Calculated properties

DFT (r2SCAN) run on NiCuAg₂Co₂ (space group No. 12) finished: E_f = 0.26 eV atom⁻¹
DFT (r2SCAN) run on Bi2Ir2O7 (space group Fd-3m), dilute Si solute (remark: it replaces Bi) finished: E_sol at the solubility limit = 0.88 eV, ΔV = -3.1 Å³ per solute atom